Mo3Co3Al2 (R32) was studied in PET-OMat-S (machine-learned potential), where its C44 equals 54.51 GPa, its Hill-averaged Poisson ratio equals 0.388, its longitudinal wave velocity of the polycrystalline aggregate equals 5.651 km/s, its aggregate shear-wave velocity V<sub>S</sub> equals 2.421 km/s and its elastic-constant Debye temperature T<sub>D</sub> equals 342.0 K. Within DFT (PBEsol), Ti<sub>3</sub>ZrC<sub>2</sub>As<sub>2</sub> (P3m1) is found to have a C44 of 151.3 GPa, a Hill-averaged Poisson ratio of 0.305, a longitudinal wave velocity of the polycrystalline aggregate of 6.747 km/s, an aggregate shear-wave velocity V<sub>S</sub> of 3.571 km/s and an elastic-constant Debye temperature T<sub>D</sub> of 497.0 K. Within PET-OMAD-S (machine-learned potential), BaLa<sub>2</sub>Zn<sub>3</sub> (P4/mmm) (remark: doubtful: it relaxed to a cell whose proportions differ from the given one's by over 8%) is found to have a C44 of 23.40 GPa, a Hill-averaged Poisson ratio of 0.333, a longitudinal wave velocity of the polycrystalline aggregate of 3.084 km/s, an aggregate shear-wave velocity V<sub>S</sub> of 1.542 km/s and an elastic-constant Debye temperature T<sub>D</sub> of 171.8 K. Within MACE-MPA-0 (machine-learned potential), Fe<sub>2</sub>PtAgNi<sub>4</sub> (P4/mmm) is found to have a C44 of 117.7 GPa, a Hill-averaged Poisson ratio of 0.306, a longitudinal wave velocity of the polycrystalline aggregate of 5.283 km/s, an aggregate shear-wave velocity V<sub>S</sub> of 2.793 km/s and an elastic-constant Debye temperature T<sub>D</sub> of 398.2 K. HfSiTe (hafnium silicon telluride) (P4/nmm) was studied in PET-MAD-S 1.6 (machine-learned potential), where its C44 equals 24.25 GPa, its Hill-averaged Poisson ratio equals 0.156, its longitudinal wave velocity of the polycrystalline aggregate equals 3.281 km/s, its aggregate shear-wave velocity V<sub>S</sub> equals 2.095 km/s and its elastic-constant Debye temperature T<sub>D</sub> equals 242.4 K. Within DFT (PBEsol), YIn<sub>3</sub>Cu<sub>4</sub>O<sub>8</sub> (R-3m) is found to have a C44 of 16.23 GPa, a Γ-point frequency of the computational cell's topmost phonon branch of 664.0 cm^-1, an alloy formation enthalpy from the R-3m parent compounds YCuO<sub>2</sub> and InCuO<sub>2</sub> of 20.30 meV per atom, a Hill-averaged Poisson ratio of 0.379, a longitudinal wave velocity of the polycrystalline aggregate of 5.400 km/s and an aggregate shear-wave velocity V<sub>S</sub> of 2.380 km/s. Ti3Mo2Rh (P4/mmm) was studied in PET-OMAD-S (machine-learned potential), where its C44 equals 32.35 GPa, its Hill-averaged Poisson ratio equals 0.390, its longitudinal wave velocity of the polycrystalline aggregate equals 5.305 km/s, its aggregate shear-wave velocity V<sub>S</sub> equals 2.255 km/s and its elastic-constant Debye temperature T<sub>D</sub> equals 308.1 K. NbPt<sub>2</sub>Cu (P4/mmm) was studied in DFT (PBEsol), where its C44 equals -2.85 GPa, its unscreened plasma energy averaged over polarisation directions equals 5.079 eV, its ω<sub>p</sub> (basal plane) equals 4.538 eV, its intraband plasma frequency ω<sub>p</sub> (E ∥ c) equals 6.017 eV, its direction-averaged ρλ equals 6.992 10⁻¹⁶ Ω m² and its resistivity–mean free path product in the basal plane equals 8.749 10⁻¹⁶ Ω m².